Calculated properties

compound & space group & case & functional & remark & result \\
\hline
MgZrZn$_{6}$ & Amm2, #38 & - & DFT (r2SCAN) & - & elastic modulus c$_{11}$ 184 GPa; elastic modulus c$_{12}$ 64.9 GPa; elastic modulus c$_{13}$ 42.1 GPa; elastic modulus c$_{22}$ 141 GPa; elastic modulus c$_{23}$ 58.9 GPa; elastic modulus c$_{33}$ 156 GPa \\
alpha-NiMoO$_{4}$ & - & - & r2SCAN+U, with HSE06's ε∞ & - & maximum zone-center phonon frequency with LO-TO splitting 1024 cm⁻¹; highest principal index of refraction 2.15 \\
Y(CN2)F & P21/m & N vacancy, site 2e at 0.56 0.25 0.78 & DD-RSH-CAM & further charges may be stable & (+/0) thermodynamic transition level above the valence band edge 4.76 eV; (+/0) thermodynamic transition level below the conduction band edge 0.98 eV; (0/-) thermodynamic transition level above the valence band edge 5.08 eV; (0/-) thermodynamic transition level below the conduction band edge 0.66 eV \\
huntite-type YGa$_{3}$(BO$_{3}$)$_{4}$ & R32, #155 & - & r2SCANh & - & formation energy from the elements -2.62 eV/atom \\